Calculated properties

AuIr2Zn4 (Cmmm) by DFT-r2SCAN -> reflectivity (450 nm) 40 %, reflectivity (550 nm) 49 %, reflectivity (633 nm) 53 %, reflectivity (650 nm) 54 %
Ag2La (Imma), (001) face, La termination above 2 Ag by DFT-r2SCAN -> E_surf 1.2 J/m2